compound; symmetry; method; remark; net moment per formula unit [μB]
Zr3MoO9; P-3; r2SCAN+rVV10; -; 0.00
Ni2NbBO6; Pnma; r2SCAN+U; -; 0.00
LiSr2PdH5; Pmmm; HSE06 hybrid DFT; -; 0.00
Rb3(CO3)F; R-3c; r2SCAN meta-GGA; -; 0.00
LaMg2Ni9; R-3m; r2SCAN meta-GGA; -; 3.19
Li5Cr2RuO8; C2; r2SCAN meta-GGA; -; 0.00
Ag3Ni3Al; R3m; DFT (PBEsol); -; 0.26
CsYMnCl6; P312; BEEF-vdW; -; 5.00
Ti3SiC; Cmcm; r2SCAN meta-GGA; -; 0.00
InGaSiTe4; I-4; r2SCAN meta-GGA; -; 0.00
YFe(BO3)2; R-3; r2SCAN+U; -; 0.00
AgPd2Se4; P2/m; r2SCAN+rVV10; -; 0.00
Fe3HgC; Pm-3m; DFT (PBE); another spin order may be lower; 6.41
Sr4CuO5; Cmcm; r2SCAN meta-GGA; -; 0.00
TlCuSb2Te4; Cmc2_1; r2SCAN+rVV10; -; 0.00
Cu2CoO3; Pmmn; SCAN+rVV10; other calculations of this phase find no net moment; 3.34